Simulation summary

Crystal, Symmetry, System, Functional, Remark, Result
orthorhombic aluminum molybdate, -, "(010) slab, 4 O termination above Mo and 2 Mo, from the bulk band edges", HSE06, -, surface ionization energy 11.07 eV
Zn₂CdMgO₄, "I4̄2m, no. 121", "(102) slab, O termination above MgCdZn₂O₂, from the bulk band edges", HSE06, -, surface ionization energy 6.67 eV
δ-tungsten(VI) oxide, -, "(001) slab, O termination above WO₂, from the bulk band edges", r2SCAN, -, surface ionization energy 8.27 eV
SbTeCl, -, 2D sheet, LDA, doubtful, ionization energy 5.83 eV
Ruddlesden-Popper Ti₃Ca₄O₁₀, -, "(001) slab, O termination above Ca, from the bulk band edges", r2SCAN, -, surface ionization energy 4.55 eV
KBaSb, P63/mmc, "(11-20) surface, 8.9 Å film", r2SCAN, -, surface ionization energy 2.85 eV
Li5ErO4, P2/c, (100) surface, r2SCAN, 4f levels left out, surface ionization energy 4.10 eV
Zn2SnGeP4, I-4, "(101) surface, ending in half a plane of P over Zn, from the bulk band edges", r2SCAN, -, surface ionization energy 4.90 eV
Zn₃Sr₂O₅, "Immm, no. 71", (010) slab, r2SCAN, -, surface ionization energy 4.40 eV
Ga₄InAsSb₄, "Imm2, no. 44", "(100) slab, film 8.7 angstroms in thickness", BEEF-vdW, -, surface ionization energy 4.86 eV
Ca₂CuO₃ (dicalcium cuprate), "Immm, no. 71", "(110) slab, Ca₂CuO₂ termination above O, from the bulk band edges", r2SCAN, -, surface ionization energy 3.50 eV
BiAsTe₃, "P2₁/m, no. 11", "(102̄) slab, Te termination above BiTe, As and Te, from the bulk band edges", HSE06, -, surface ionization energy 5.35 eV
MgNaAs, "P4/nmm, no. 129", "(100) slab, MgNaAs termination above MgNaAs, from the bulk band edges", r2SCAN, -, surface ionization energy 4.49 eV
rock-salt lead polonide, -, "(110) slab, film 11.6 angstroms in thickness", r2SCAN, -, surface ionization energy 4.60 eV
RhCaSr₃O₆, "R3̄c, no. 167", "(022̄1) slab, O (out of SrCaO₂) termination above Sr, from the bulk band edges", r2SCAN, -, surface ionization energy 3.21 eV
CuNd₂KS₄, "Cmcm, no. 63", "(001) slab, KCuS termination above S, from the bulk band edges", r2SCAN, 4f levels left out, surface ionization energy 4.65 eV
MoCuF₆, "P1̄, no. 2", "(011) slab, half a layer of Cu termination above F, from the bulk band edges", r2SCAN+U, -, surface ionization energy 7.43 eV
Ag₂CaBaAs₂, "P3̄m1, no. 164", "(011̄2) slab, Ag termination above As, from the bulk band edges", r2SCAN+rVV10, -, surface ionization energy 2.90 eV
TaCu₃Te₃Se, "R3m, no. 160", "(0001) slab, Ta termination above 3 Te, from the bulk band edges", HSE06, -, surface ionization energy 4.01 eV
Ba₂Sb₃, "P2₁/c, no. 14", "(010) slab, Sb termination above Sb (out of BaSb), Ba (out of BaSb) and Sb, from the bulk band edges", r2SCAN+rVV10, -, surface ionization energy 3.66 eV
RhScTe, "P6₃mc, no. 186", (213̄0) slab, r2SCAN, -, surface ionization energy 4.19 eV
VTl₃Se₄, "I4̄3m, no. 217", "(100) slab, 2 Se termination above Tl₃V, from the bulk band edges", HSE06, -, surface ionization energy 6.42 eV
GeV₄S₈, "I4̄m2, no. 119", "(110) slab, 2 S termination above 2 S and 2 V, from the bulk band edges", HSE06, -, surface ionization energy 5.94 eV
Pb₄Rb₂O₇, "P1̄, no. 2", "(001) slab, Pb termination above Pb and O, from the bulk band edges", HSE06, -, surface ionization energy 5.99 eV
Sr2SnO4, Cmce, "(010) surface, ending in O over Sr, from the bulk band edges", HSE06, -, surface ionization energy 5.25 eV
Tl₂Zn(SO₄)₂·6H₂O, "P2₁/c, no. 14", "(001) slab, H (out of OH₂) termination above half a layer of H, OH (out of OH₂), 2 O, H, Tl, O, SH, O, O, H, ZnO₂, H, O, O, SH, O, Tl, H, 2 O, OH₂, 2 H, OH₂ and 2 O, from the bulk band edges", HSE06, -, surface ionization energy 7.39 eV
MnBaSbF, "P4/nmm, no. 129", "(101) slab, Ba termination above MnF, from the bulk band edges", HSE06, -, surface ionization energy 2.88 eV
Ge2Bi2Se5, -, sheet, LDA, -, ionization energy 5.61 eV
PbO (lead(II) oxide), "Pnma, no. 62", "2D sheet, thickness 1 layer", r2SCAN+rVV10, -, surface ionization energy 5.02 eV
Hf₅CrSr₂₄O₃₆, "P3̄, no. 147", (11̄0) slab, r2SCAN, -, surface ionization energy 3.11 eV
VMgN₂, "P2/c, no. 13", "(101̄) slab, VMgN2 termination above VMgN2, from the bulk band edges", r2SCAN, -, surface ionization energy 3.33 eV
CdMg₂O₃, "P3̄m1, no. 164", "(101̄1) slab, half a layer of O termination above Cd, from the bulk band edges", HSE06, -, surface ionization energy 6.13 eV